Calculated properties

[r2SCAN+rVV10] YZr₂Po₃Te₃(0001) (#162): surface energy σ = 0.2 J m-2
[rev-vdW-DF2] barium tetrafluorostannate (#129), 2D form, 1 layer thick: cleavage energy Ecl = 0.2 J m-2